Computed values

r2SCAN+U predicts that monoclinic BaHoFe4O7 (C2) has a unit-cell volume of 355.9 Å³ and a number of formula units Z of 2.

DFT-r2SCAN predicts that hexagonal Ni3Ga2Ge (P-6m2) has a unit-cell volume (Z = 1) of 82.98 Å³.

DFT-r2SCAN predicts that rhombohedral SnSiO3 (R-3) has a unit-cell volume (hexagonal axes) of 418.9 Å³, a number of atoms in the cell of 30 and a volume per atom of 13.96 Å³.

PET-OMAD-S (machine-learned potential) predicts that cubic LaIn3 (Pm-3m) has a unit-cell volume (4 atoms) of 103.9 Å³ and a volume per atom of 25.98 Å³.

PET-OMat-S (machine-learned potential) gives orthorhombic MgAu2SiS4 (Pmn2_1) a unit-cell volume (Z = 2) of 375.1 Å³.

DFT-PBEsol predicts that rhombohedral CaY2TiO6 (R3) has a unit-cell volume (hexagonal axes) of 388.7 Å³, a number of atoms in the cell of 30 and a volume per atom of 12.96 Å³.

SevenNet-0 (machine-learned potential) predicts that trigonal Ni9Ag2AuC3 (P-3m1) has a unit-cell volume (Z = 1) of 169.8 Å³.

DFT-PBE predicts that cubic TlS (Fm-3m) has a unit-cell volume of 200.7 Å³ and a number of formula units Z of 4.